Computed values

Task: estimate the LDA result for Co2CrGa Heusler alloy.
Answer: magnetic moment 2.99 μB per formula unit

Task: estimate the r2SCAN result for K2MnPSn (space group P-42m).
Answer: total magnetic moment 0.00 μB per formula unit

Q: What does r2SCAN give for Cd2Li3NbS8Zn2 (space group P-4)?
A: The net moment is 0.00 μB/formula unit.

Task: estimate the r2SCAN+rVV10 result for Ag3LiS2 (space group Pccm).
Answer: total magnetic moment 0.00 μB per formula unit

Task: estimate the r2SCAN result for Mg2ScTaO6 (space group R3).
Answer: net magnetic moment 0.00 μB per formula unit

Task: estimate the r2SCAN result for BHf2NaO6 (space group P2_1/c).
Answer: net magnetic moment 0.00 μB/formula unit

Task: estimate the PBE0 result for manganese bismuth telluride (space group R-3m) (remark: in its own antiferromagnetic order).
Answer: magnetic moment 0.00 μB/formula unit

Task: estimate the PBEsol result for C3Nb2Ta (space group C2/m).
Answer: magnetic moment 0.00 μB/formula unit